First-principles data

SrCo3(PO4)3 in Imma
functional: HSE06
theoretical VBM–CBM gap: 1.52 eV

monoclinic Ba₂K₄GeSb₄ in Cc
functional: r2SCAN+rVV10
theoretical VBM–CBM gap: 0.39 eV

tetragonal VTiCrO₆ in P4₂nm
functional: HSE06
theoretical VBM–CBM gap: 1.81 eV

tetragonal ZnZrHf₃Mg in I4/mmm
functional: HSEsol
theoretical VBM–CBM gap: 0.00 eV

monoclinic GaIn₃Sc₂N₆ in C2/m, (100) surface, thickness t = 9.6 Å
functional: HISS+SOC
theoretical VBM–CBM gap: 0.71 eV

monoclinic In₂BaP₂ in P2₁/m
functional: DD-RSH-CAM with spin-orbit coupling
theoretical VBM–CBM gap: 0.95 eV

Li7AmO6 in R3
functional: HSE06
theoretical VBM–CBM gap: 2.80 eV

PtNi3 in C2/m, (010) surface, 5.2 Å film
functional: r2SCAN
theoretical VBM–CBM gap: 0.00 eV

beta-aluminum telluride in P2₁/c
functional: HSE06
theoretical VBM–CBM gap: 2.45 eV
lab value: Al2Te3 (phase not stated): band gap 2.5 eV

tetragonal In₂CuAuS₄ in I4̄
functional: HSE06
theoretical VBM–CBM gap: 0.91 eV

tetragonal Pt₂CoMn₅ in I4/mmm
functional: PBEsol+DMFT
theoretical VBM–CBM gap: 0.00 eV

monoclinic PtSn₂NbTe₈ in P2/m
functional: HSE06+D3(BJ)
theoretical VBM–CBM gap: 0.00 eV

orthorhombic AlGaAsSb in Pmc2₁
functional: ωB97X
theoretical VBM–CBM gap: 5.20 eV

monoclinic In₃RhBa₃ in C2/m
functional: r2SCAN
theoretical VBM–CBM gap: 0.00 eV

SrUO4 in Pbcm
functional: HSE06
theoretical VBM–CBM gap: 4.04 eV

rhombohedral TmTb₃Li₄Se₈ in R3̄m
functional: r2SCAN
remark: 4f levels left out
theoretical VBM–CBM gap: 1.93 eV

triclinic MoO₃Cl in P1
functional: HSE06
theoretical VBM–CBM gap: 1.83 eV

monoclinic ZrSc₂K₂S₆ in C2/m
functional: HSE06
theoretical VBM–CBM gap: 2.46 eV

trigonal Cd₅ZnSe₂Te₄ in P3m1
functional: LC-ωPBE
theoretical VBM–CBM gap: 5.53 eV

(La₀.₇₅Gd₀.₂₅)₂O₃ in P3̄m1, randomly substituted solid solution
functional: HSE06
theoretical VBM–CBM gap: 5.34 eV

tetragonal Zn₂CdS₃ in I4̄m2, biaxially strained by +1.5% in the (001) plane
functional: GW (G0W0 from PBE)
theoretical VBM–CBM gap: 2.62 eV

monoclinic AcCsSeS in P2/m
functional: HSE06
theoretical VBM–CBM gap: 3.29 eV

rhombohedral Ga₃IrNb₂ in R3̄m
functional: HSE06
theoretical VBM–CBM gap: 0.00 eV

monoclinic YNa₂SbTe₄ in P2/m
functional: GW (G0W0 from r2SCAN)
theoretical VBM–CBM gap: 1.59 eV

tetragonal RuLa₂Ca₂ in P4/mmm
functional: optB88-vdW
theoretical VBM–CBM gap: 0.00 eV

MoAuSe4 in P2/m
functional: HSE06
theoretical VBM–CBM gap: 0.00 eV

orthorhombic Cu₃NaF₆ in Cmmm
functional: HSE06
theoretical VBM–CBM gap: 0.00 eV

SrNiRuSi2 in F222
functional: HSE06
theoretical VBM–CBM gap: 0.00 eV

monoclinic C₈H₁₂Ag₂N₄O₆S in C2/c
functional: HSE06
theoretical VBM–CBM gap: 2.65 eV

monoclinic ScBiCl₆ in C2
functional: HSE06
theoretical VBM–CBM gap: 4.90 eV

Sn4Se5 in I4/m, +3% shear strain between [100] and [001]
functional: PBEsol
theoretical VBM–CBM gap: 0.00 eV

C18H9Cl2F3N4O in P21
functional: r2SCAN+rVV10
theoretical VBM–CBM gap: 2.65 eV